| crystal | symmetry | system | method | remark | result |
|---|---|---|---|---|---|
| CuBa4 | Cmce | - | r2SCAN+rVV10 | - | resistivity–mean free path product along the worst axis 72.9 ×10⁻¹⁶ Ω m² |
| Nb6YK2Cl18 | R-3 | - | r2SCAN shifted to the HSE06 gap | - | refractive index in the long-wavelength limit 2.48; electronic contribution to the dielectric constant 6.15; double refraction at long wavelengths 0.097; optical anisotropy Δn (589 nm) 2.921; threshold energy for direct absorption of 1 per micrometer 0.91 eV |
| Mn4CaP12 | Im-3 | - | r2SCAN meta-GGA | - | magnetization M 0.35 μB per atom |
| SnTiScC | P-3m1 | - | r2SCAN meta-GGA | - | Sc 3d PDOS at EF (states/eV/Sc atom) 0.87; Ti 3d PDOS at EF (states/eV/Ti atom) 0.84; Sn 5s PDOS at EF (states/eV/Sn atom) 0.029; Sn 5p PDOS at EF (states/eV/Sn atom) 0.25; C 2p PDOS at EF (states/eV/C atom) 0.036 |
| Sb2Te3(0001) (R-3m)/HfS3(001) (P2_1/m) | - | - | r2SCAN+rVV10 | - | work of separation 0.312 J/m2; shortest interfacial contact distance 3.74 angstrom; dipole potential step across the interface -0.248 eV |
| a-W72Y15N13 | - | - | r2SCAN meta-GGA | a learned potential made the glass; the alloy has partly unmixed; not converged | absolute thermoelectric power at room temperature -1.8 uV/K |
| AgPt5 | P4/mmm | - | r2SCAN meta-GGA | - | near-Fermi-level density of states (DOS, window half-width ≈ 0.2 eV) 1.335 states/eV per atom; Drude plasma energy ħω_p averaged over directions 6.084 eV; in-plane Drude plasma frequency 6.783 eV; c-axis Drude plasma frequency 4.361 eV; bulk resistivity × MFP, directional mean 6.614 10⁻¹⁶ Ω m²; basal-plane resistivity scaling figure of merit (ρ0λ) 5.172 10⁻¹⁶ Ω m² |
| AuNiTi2 | P4mm | - | r2SCAN meta-GGA | - | lowest optical-branch frequency at the BZ center (negative for an imaginary mode) 124.8 1/cm |
| Sc3O7P | R3m | - | r2SCAN+SOC | - | VB spin splitting 3 meV; conduction-band spin splitting Δc 0.00 meV |
| Ag2ZnIn2S5 | Cm | at 300 K | r2SCAN meta-GGA | - | 50% quantile of the κL-weighted phonon frequency distribution for a 100 nm grain size 47 1/cm; 90% quantile of the κL-weighted phonon frequency distribution for a 100 nm grain size 125 1/cm |
| ZrH2Po | R3m | - | r2SCAN shifted to the HSE06 gap+SOC | - | refractive index in the long-wavelength limit 4.77; electronic contribution to the dielectric constant 22.8; index of refraction n for 589 nm light 3.42; double refraction at long wavelengths 0.800; optical anisotropy Δn (589 nm) 1.168; threshold energy for direct absorption of 1 per micrometer 0.70 eV |
| CsCl-type AlPd | - | +2.4% biaxial strain in the (001) plane, other dimensions held | DFT-LDA | - | lowest optical-branch frequency at the BZ center (negative for an imaginary mode) 210.2 1/cm |
| Cu3SrS3 | R-3 | - | r2SCAN meta-GGA | - | stiffness matrix element C15 -8.5 GPa |
| ordered TaW0.5Mo0.5S4 | Imm2 | Br-on-S substitution (site 4 of 4), 1 in 16 | rVV10 | - | substitution energy E_sub 0.90 eV |
| Bi2SnTi6 | P-62m | - | r2SCAN meta-GGA | - | formation energy from the elements -0.21 eV atom⁻¹ |
| ordered Ba0.5Ca2.5As2 | C2/m | - | r2SCAN+rVV10 shifted to the HSE06 gap | - | refractive index along the b axis at 589 nm 3.18; refractive index at 589 nm at 46° to the c axis 3.22; RI at 589 nm (vibration direction 41° from a) 3.47 |